Simulation summary

r2SCAN with HSE06 band edges gives a GdSi contact to Si(001), with segregated Sb (remark: this method failed its lab check; 4f levels left out) a Schottky barrier height for electrons of 0.34 eV and a Schottky barrier height for holes of 0.78 eV.
r2SCAN with HSE06 band edges predicts that a Ta$_2$Si contact to Si(001), with segregated Y (remark: this method failed its lab check) has a Schottky barrier height for electrons of 0.22 eV and a Schottky barrier height for holes of 0.90 eV.
r2SCAN+rVV10 with HSE06 band edges gives Ti$_5$Si$_4$(001) on AlGaAs$_2$(100) [zincblende (110)] (remark: this method failed a lab check: a barrier's change between two metals on one substrate) a Schottky barrier height for electrons of 0.74 eV and a Schottky barrier height for holes of 1.01 eV.
r2SCAN+rVV10 with HSE06 band edges predicts that Pnnm PtGe2(010) on P-43m Cu3NbSe4(100) (remark: this method failed a lab check: a barrier's change between two metals on one substrate) has a Schottky barrier height for electrons of 0.78 eV and a Schottky barrier height for holes of 1.37 eV.
r2SCAN+rVV10 with HSE06 band edges predicts that W(110) bonded to ZnAl$_2$O$_4$(001) has a Schottky barrier height for electrons of 2.58 eV.
r2SCAN+rVV10 with HSE06 band edges predicts that HoTe(100) on InP(110) (remark: this method failed a lab check: a barrier's change between two metals on one substrate; 4f levels left out) has a Schottky barrier height for electrons of 0.35 eV and a Schottky barrier height for holes of 1.03 eV.
r2SCAN+rVV10 with HSE06 band edges predicts that TaB(010) on Ag$_2$MoO$_4$(110) (remark: this method failed a lab check: a barrier's change between two metals on one substrate) has a Schottky barrier height for electrons of 1.32 eV and a Schottky barrier height for holes of 2.17 eV.
r2SCAN with hybrid band edges predicts that amorphous Ca0.8Si0.2O1.03N0.11 on 4H-SiC (remark: a learned potential made the glass; this method failed a lab check: barrier for electrons) has a CBO (barrier for electrons) of 0.402 eV.
r2SCAN+rVV10 with HSE06 band edges predicts that VN(100)/1L WSi$_2$N$_4$ (remark: this method failed a lab check: a barrier's change between two contacts, against spectra) has a Schottky barrier height for electrons of 0.685 eV and a Schottky barrier height for holes of 2.009 eV.
r2SCAN+rVV10 with HSE06 band edges gives Ag(100) on CaSe(100) (remark: this method failed a lab check: a barrier's change between two metals on one substrate) a Schottky barrier height for electrons of 0.907 eV and a Schottky barrier height for holes of 1.94 eV.
r2SCAN+rVV10 with HSE06 band edges predicts that Nb(110) on SrF$_2$(110), coincidence cell 2 (remark: this method failed a lab check: a barrier's change between two metals on one substrate) has a Schottky barrier height for electrons of 2.58 eV and a Schottky barrier height for holes of 6.49 eV.
r2SCAN+rVV10 with HSE06 band edges gives Pt(110)/1L PtTe$_2$ (remark: this method failed a lab check: a barrier's change between two contacts, against spectra) a Schottky barrier height for electrons of 1.033 eV and a Schottky barrier height for holes of -0.382 eV.
r2SCAN with HSE06 band edges predicts that an Ir contact to CdZnTe$_2$(001) (remark: this method failed a lab check: a barrier's change between two contacts on one III–V crystal; this method failed a lab check: a barrier's change between two nitrides or other such compounds on Si or Ge) has a Schottky barrier height for electrons of 0.80 eV and a Schottky barrier height for holes of 0.68 eV.
r2SCAN with HSE06 band edges predicts that a ReSi contact to Si(001), with segregated Al (remark: this method failed its lab check) has a Schottky barrier height for electrons of 0.63 eV and a Schottky barrier height for holes of 0.49 eV.
r2SCAN+rVV10 with HSE06 band edges gives Im-3m Cr(100) on I4/m Ba2CaWO6(001) (remark: this method failed a lab check: a barrier's change between two metals on one substrate) a Schottky barrier height for electrons of 1.71 eV and a Schottky barrier height for holes of 2.54 eV.
r2SCAN with HSE06 band edges predicts that a TiAl contact to 4H-SiC(000$\bar{1}$) (remark: this method failed its lab check) has a Schottky barrier height for electrons of 0.69 eV and a Schottky barrier height for holes of 2.44 eV.
r2SCAN+rVV10 with HSE06 band edges gives NiB(010) on MgSb$_2$O$_6$(100) (remark: this method failed a lab check: a barrier's change between two metals on one substrate) a Schottky barrier height for electrons of 0.137 eV and a Schottky barrier height for holes of 3.13 eV.
r2SCAN with HSE06 band edges gives a TiSi contact to F-terminated diamond(111) (remark: this method failed its lab check) a Schottky barrier height for electrons of 0.33 eV and a Schottky barrier height for holes of 4.97 eV.
r2SCAN with HSE06 band edges predicts that a CrB contact to ZnSe(001) (remark: this method failed its lab check) has a Schottky barrier height for electrons of 1.16 eV and a Schottky barrier height for holes of 1.13 eV.
r2SCAN with HSE06 band edges gives a Nb$_3$Ga contact to O-terminated diamond(001) (remark: this method failed its lab check) a Schottky barrier height for electrons of 3.42 eV and a Schottky barrier height for holes of 1.88 eV.
r2SCAN+rVV10 with HSE06 band edges predicts that P63/mmc Ru(10-10) on I-42d MgSiAs2(110) (remark: this method failed a lab check: a barrier's change between two metals on one substrate) has a Schottky barrier height for electrons of 0.793 eV and a Schottky barrier height for holes of 0.963 eV.
r2SCAN+rVV10 with HSE06 band edges predicts that Re(10$\bar{1}$0)/1L MoSi$_2$N$_4$ (remark: this method failed a lab check: a barrier's change between two contacts, against spectra) has a Schottky barrier height for electrons of 0.267 eV and a Schottky barrier height for holes of 2.11 eV.
r2SCAN with HSE06 band edges predicts that Sn4As3 on ZnO(000-1) (remark: this method failed its lab check) has a Schottky barrier height for electrons of 0.21 eV and a Schottky barrier height for holes of 2.29 eV.
r2SCAN+rVV10 with HSE06 band edges gives Zr(10$\bar{1}$1) on BaMgF$_4$(010) (remark: this method failed a lab check: a barrier's change between two metals on one substrate) a Schottky barrier height for electrons of 1.70 eV and a Schottky barrier height for holes of 7.76 eV.
r2SCAN+rVV10 with HSE06 band edges gives TiAl(101) on SrPo(100) (remark: this method failed a lab check: a barrier's change between two metals on one substrate) a Schottky barrier height for electrons of 0.68 eV.
r2SCAN+rVV10 with HSE06 band edges gives TaO$_2$(100) on SrMg$_2$As$_2$(0001) (remark: this method failed a lab check: a barrier's change between two metals on one substrate) a Schottky barrier height for electrons of 1.14 eV and a Schottky barrier height for holes of 0.72 eV.
r2SCAN+rVV10 with HSE06 band edges predicts that Hf(10$\bar{1}$0) on Ga$_2$Te$_5$(100) (remark: this method failed a lab check: a barrier's change between two metals on one substrate) has a Schottky barrier height for electrons of 0.66 eV and a Schottky barrier height for holes of 0.83 eV.
HSE06 hybrid DFT gives In in place of Si at the interface of ScSi(010) on Si(001) (1.69×10¹⁴ per cm²) (remark: a nearly equal site gives another shift; the Fermi level reaches a band edge; a lone dopant may differ; an idealized interface; the same calculation in r2SCAN failed its lab check) an n-type Schottky barrier Φ$_{Bn}$ of 0.09 eV and a barrier height for hole injection from the contact of 1.06 eV.
r2SCAN with HSE06 band edges gives a PtSi contact to ZnS(001) (remark: this method failed a lab check: a barrier's change between two contacts on one III–V crystal; this method failed a lab check: a barrier's change between two nitrides or other such compounds on Si or Ge) a Schottky barrier height for electrons of 1.68 eV and a Schottky barrier height for holes of 1.68 eV.
r2SCAN+rVV10 with HSE06 band edges predicts that TiSe$_2$/1L WSi$_2$N$_4$ (remark: this method failed a lab check: a barrier's change between two contacts, against spectra) has a Schottky barrier height for electrons of 2.29 eV and a Schottky barrier height for holes of 0.399 eV.
r2SCAN+rVV10 with HSE06 band edges predicts that Pt$_2$Si(112) on CaHBr(001) (remark: this method failed a lab check: a barrier's change between two metals on one substrate) has a Schottky barrier height for electrons of 2.44 eV and a Schottky barrier height for holes of 2.71 eV.
r2SCAN with HSE06 band edges predicts that Ti on Ga2AsP(001) (remark: this method failed a lab check: a barrier's change between two contacts on one III–V crystal; this method failed a lab check: a barrier's change between two nitrides or other such compounds on Si or Ge) has a Schottky barrier height for electrons of 0.85 eV and a Schottky barrier height for holes of 0.96 eV.